DFT results

Task: estimate the AM05 result for trigonal Ru4W3Ta2 in #164.
Answer: unit cell volume 136.1 Å³ and number of formula units Z 1

Q: What does HSE03 give for rhombohedral WTa4 in #166?
A: The unit cell volume (hexagonal axes, Z = 3) is 263.5 Å³.

Task: estimate the SevenNet-0 (machine-learned potential) result for hexagonal SiGe in #194 (remark: doubtful: it relaxed to a cell whose proportions differ from the given one's by over 8%).
Answer: unit cell volume 71.52 Å³, number of atoms in the cell 4 and volume per atom 17.88 Å³

Q: What does r²SCAN+U+rVV10 give for triclinic Fe3Cl7 in #1?
A: The unit cell volume (20 atoms) is 445.6 Å³.

Q: What does rev-vdW-DF2 give for trigonal Nb3TeI7 in #156?
A: The unit cell volume is 348.8 Å³ and the number of formula units Z is 1.

Task: estimate the PET-OMat-S (machine-learned potential) result for LiNiP in P4/nmm.
Answer: unit cell volume 80.75 Å³ and number of formula units Z 2

Task: estimate the LDA result for tetragonal SnPb4S3Se2 in #107.
Answer: unit cell volume 504.0 Å³, number of atoms in the cell 20 and volume per atom 25.20 Å³

Task: estimate the PET-OMat-S (machine-learned potential) result for cubic CrRbCs2F6 in #225.
Answer: unit cell volume 818.8 Å³, number of atoms in the cell 40 and volume per atom 20.47 Å³

Task: estimate the MS-PBEl result for tetragonal Mo5W4Ta in #123.
Answer: unit cell volume (Z = 1) 158.2 Å³ and volume per atom 15.82 Å³

Q: What does GGA-PBEsol give for monoclinic InHg2Se in #12?
A: The unit cell volume (Z = 4) is 437.6 Å³.

Task: estimate the r²SCAN result for NiAs-type MgTe in #194.
Answer: unit cell volume (4 atoms) 105.3 Å³

Task: estimate the LDA result for spinel Cr2HgS4.
Answer: unit cell volume 1014 Å³, number of formula units Z 8 and volume per atom 18.11 Å³

Q: What does GGA-PBEsol give for hexagonal Na3P in P63/mmc?
A: The unit cell volume (8 atoms) is 183.1 Å³.

Task: estimate the r²SCAN+rVV10 result for trigonal Ti3S2Se4 in #164.
Answer: unit cell volume 189.8 Å³ and number of formula units Z 1

Task: estimate the r²SCAN result for NaCl-type YS.
Answer: unit cell volume (8 atoms) 168.7 Å³ and volume per atom 21.08 Å³

Q: What does GGA-PBEsol give for InCuOS in R-3m?
A: The unit cell volume (hexagonal axes, 24 atoms) is 346.8 Å³.